NbGaPd2 (F222) was studied in PBEsol (remark: doubtful: the cell and its end members may not have kept one structure), where its NbPd3–NbGa3 mixing energy (I4/mmm endmembers as reference) equals 32.80 meV per atom.